We ran r2SCAN on Ca2Pd2In [C2/c] and found that its λ is 0.17, its percentage of the electron-phonon coupling constant λ from the three lowest branches is 24 %, its superconducting transition temperature is 0.00 K, its anisotropic superconducting transition temperature is 0.00 K, its renormalized Sommerfeld coefficient γ$_0$(1 + λ$_{ep}$) is 4.1 mJ/(K² mol of formula units) and its D(E$_F$) including both spins is 0.29 per eV per atom.
When MgRhIr2 [Imm2] is calculated with r2SCAN, the λ is 0.27, the percentage of the electron-phonon coupling constant λ from the three lowest branches is 38 %, the superconducting transition temperature is 0.00 K, the anisotropic superconducting transition temperature is 0.00 K, the renormalized Sommerfeld coefficient γ$_0$(1 + λ$_{ep}$) is 5.7 mJ/(K² mol of formula units) and the D(E$_F$) including both spins is 0.48 per eV per atom.
When Au$_3$Rb$_2$ [Immm, no. 71] is calculated with r2SCAN, the λ is 0.27, the percentage of the electron-phonon coupling constant λ from the three lowest branches is 45 %, the superconducting transition temperature is 0.00 K, the anisotropic superconducting transition temperature is 0.00 K, the renormalized Sommerfeld coefficient γ$_0$(1 + λ$_{ep}$) is 2.9 mJ/(K² mol of formula units) and the D(E$_F$) including both spins is 0.19 per eV per atom.
When CaCu5-type Fe$_5$Y is calculated with PBEsol, the electron-phonon mass enhancement parameter λ of minority-spin carriers is 0.38 and the λ$_{tr}$ (minority spin) is 0.35.
We ran r2SCAN on trigonal ErAl2Ge2 [P-3m1] and found that its λ is 0.32, its percentage of the electron-phonon coupling constant λ from the three lowest branches is 38 %, its T$_c$ (superconducting, no 4f moments) is 0.00 K, its anisotropic-gap critical temperature with the 4f electrons treated as non-magnetic is 0.00 K, its renormalized Sommerfeld coefficient γ$_0$(1 + λ$_{ep}$) is 4.2 mJ/(K² mol of formula units) and its D(E$_F$) including both spins is 0.27 per eV per atom.
When Pd2Hf0.5Y0.5Al (alloy, Heusler, Fm-3m) is measured, the superconducting temperature is 2.9 K (polycrystal, transition midpoint, resistivity). We ran PBEsol + spin-orbit coupling on YHfPd4Al2 [P-6m2] and found that its λ is 0.36, its percentage of the electron-phonon coupling constant λ from the three lowest branches is 25 %, its superconducting transition temperature is 0.12 K, its anisotropic superconducting transition temperature is 0.13 K, its superconducting transition temperature from the McMillan formula is 0.14 K and its T$_c$^AD is 0.14 K.
When LaTe3 [Cmcm] is calculated with PBEsol + spin-orbit coupling, the λ is 0.49, the percentage of the electron-phonon coupling constant λ from the three lowest branches is 18 %, the superconducting transition temperature is 0.70 K, the anisotropic superconducting transition temperature is 0.83 K, the superconducting transition temperature from the McMillan formula is 0.77 K and the T$_c$^AD is 0.78 K.
We ran PBEsol + spin-orbit coupling on ordered SrSnAs$_{0.5}$P$_{0.5}$ [P4mm, no. 99] and found that its λ is 0.48, its percentage of the electron-phonon coupling constant λ from the three lowest branches is 42 %, its superconducting transition temperature is 0.56 K, its anisotropic superconducting transition temperature is 0.76 K, its superconducting transition temperature from the McMillan formula is 0.64 K and its T$_c$^AD is 0.65 K.
When SnPtEr [P$\bar{6}$2m, no. 189] is calculated with r2SCAN, the λ is 0.22, the percentage of the electron-phonon coupling constant λ from the three lowest branches is 37 %, the T$_c$ (superconducting, no 4f moments) is 0.00 K, the anisotropic-gap critical temperature with the 4f electrons treated as non-magnetic is 0.00 K, the renormalized Sommerfeld coefficient γ$_0$(1 + λ$_{ep}$) is 2.5 mJ/(K² mol of formula units) and the D(E$_F$) including both spins is 0.29 per eV per atom.
We ran r2SCAN on Pd$_3$Sr$_2$P$_3$ [Immm, no. 71] and found that its λ is 0.39, its percentage of the electron-phonon coupling constant λ from the three lowest branches is 26 %, its superconducting transition temperature is 0.19 K, its anisotropic superconducting transition temperature is 0.59 K, its superconducting transition temperature from the McMillan formula is 0.22 K and its T$_c$^AD is 0.22 K.
We ran r2SCAN on AlDy [Pbcm, no. 57] and found that its λ is 0.31, its percentage of the electron-phonon coupling constant λ from the three lowest branches is 11 %, its T$_c$ (superconducting, no 4f moments) is 0.00 K, its anisotropic-gap critical temperature with the 4f electrons treated as non-magnetic is 0.00 K, its renormalized Sommerfeld coefficient γ$_0$(1 + λ$_{ep}$) is 3.2 mJ/(K² mol of formula units) and its D(E$_F$) including both spins is 0.52 per eV per atom.
We ran r2SCAN on Zn$_2$BaSi$_2$ [I4/mmm, no. 139] and found that its λ is 0.31, its percentage of the electron-phonon coupling constant λ from the three lowest branches is 21 %, its superconducting transition temperature is 0.00 K, its anisotropic superconducting transition temperature is 0.00 K, its renormalized Sommerfeld coefficient γ$_0$(1 + λ$_{ep}$) is 2.5 mJ/(K² mol of formula units) and its D(E$_F$) including both spins is 0.16 per eV per atom.
When Ga$_5$CoTi [P4/mmm, no. 123] is calculated with r2SCAN, the λ is 0.41, the percentage of the electron-phonon coupling constant λ from the three lowest branches is 17 %, the superconducting transition temperature is 0.39 K, the anisotropic superconducting transition temperature is 1.2 K, the superconducting transition temperature from the McMillan formula is 0.44 K and the T$_c$^AD is 0.45 K.
We ran r2SCAN on SrZn2 [Imma] and found that its λ is 0.51, its percentage of the electron-phonon coupling constant λ from the three lowest branches is 40 %, its superconducting transition temperature is 0.75 K, its anisotropic superconducting transition temperature is 0.82 K, its superconducting transition temperature from the McMillan formula is 0.87 K and its T$_c$^AD is 0.89 K.
We ran r2SCAN on IrCa$_6$Sr$_2$ [Fm$\bar{3}$m, no. 225] and found that its λ is 0.15, its percentage of the electron-phonon coupling constant λ from the three lowest branches is 22 %, its superconducting transition temperature is 0.00 K, its anisotropic superconducting transition temperature is 0.00 K, its renormalized Sommerfeld coefficient γ$_0$(1 + λ$_{ep}$) is 21 mJ/(K² mol of formula units) and its D(E$_F$) including both spins is 0.86 per eV per atom.
In experiments on Pt (Fm-3m), the electron–phonon coupling constant is 0.6 (empirical, from tunnelling, Tc and specific heat) and the superconducting temperature is 0.0019 K (only powdered Pt superconducts). When Pt is calculated with PBEsol + spin-orbit coupling, the λ is 0.46, the superconducting transition temperature is 0.53 K, the anisotropic superconducting transition temperature is 0.66 K, the superconducting transition temperature from the McMillan formula is 0.60 K, the T$_c$^AD is 0.61 K and the superconducting gap Δ is 0.080 meV.